Computed values

r²SCAN+rVV10 predicts that La<sub>4</sub>Te<sub>3</sub> [I-43d] has a shear modulus of 34 GPa and a Young's modulus of 87 GPa.

r2SCAN meta-GGA predicts that C<sub>3</sub>TiV<sub>2</sub> [Immm] has a shear modulus of 218 GPa and a Young's modulus of 527 GPa.

r2SCAN meta-GGA gives AsMnMo [F-43m] a shear modulus of 93.5 GPa, a Young's modulus of 246 GPa, a Poisson's ratio ν of 0.31, a mass density of 8.50 g/cm3, a hydrostatic bulk modulus of 219 GPa and a universal anisotropy index A^U of 0.03.

r2SCAN meta-GGA predicts that Dy5Pd2In4 [Pbam] has a shear modulus of 38.0 GPa, a Young's modulus of 97.3 GPa, a Poisson's ratio ν of 0.28, a mass density of 9.31 g/cm3, a hydrostatic bulk modulus of 73.6 GPa and a universal anisotropy index A^U of 0.38.

r2SCAN meta-GGA predicts that Ca<sub>2</sub>GaGeN [P2<sub>1</sub>/m] has a shear modulus of 38 GPa and a Young's modulus of 94 GPa.

r2SCAN meta-GGA gives Al<sub>3</sub>Mn<sub>2</sub> [P-1] a shear modulus of 77.9 GPa, a Young's modulus of 184 GPa, a Poisson's ratio ν of 0.18, a mass density of 4.48 g/cm3, a hydrostatic bulk modulus of 96.1 GPa and a universal anisotropy index A^U of 0.71.

r2SCAN meta-GGA predicts that O<sub>5</sub>Sc<sub>6</sub> [C2/m] has a shear modulus of 84.3 GPa, a Young's modulus of 216 GPa, a Poisson's ratio ν of 0.28, a mass density of 4.37 g/cm3, a hydrostatic bulk modulus of 166 GPa and a universal anisotropy index A^U of 0.07.

r2SCAN meta-GGA predicts that Co<sub>2</sub>SbSc [Fm-3m] has a shear modulus of 80.2 GPa, a Young's modulus of 204 GPa, a Poisson's ratio ν of 0.27, a mass density of 8.00 g/cm3, a hydrostatic bulk modulus of 147 GPa and a universal anisotropy index A^U of 0.25.

r²SCAN+rVV10 predicts that CsNdS<sub>2</sub> [P6<sub>3</sub>/mmc] has a shear modulus of 25.2 GPa, a Young's modulus of 63.4 GPa, a Poisson's ratio ν of 0.26, a mass density of 4.60 g/cm3, a hydrostatic bulk modulus of 43.9 GPa and a universal anisotropy index A^U of 0.01.

r2SCAN meta-GGA predicts that Mg<sub>2</sub>Pt<sub>3</sub>Sb [R-3m] has a shear modulus of 56.0 GPa, a Young's modulus of 149 GPa, a Poisson's ratio ν of 0.33, a mass density of 11.5 g/cm3, a hydrostatic bulk modulus of 144 GPa and a universal anisotropy index A^U of 0.94.

r2SCAN meta-GGA gives Rh5Sn [Cmmm] a shear modulus of 102 GPa, a Young's modulus of 268 GPa, a Poisson's ratio ν of 0.31, a mass density of 12 g/cm3, a hydrostatic bulk modulus of 240 GPa and a universal anisotropy index A^U of 0.37.

r2SCAN meta-GGA gives CrIr<sub>4</sub>Os<sub>2</sub> [P6<sub>3</sub>/mmc] a shear modulus of 204 GPa and a Young's modulus of 507 GPa.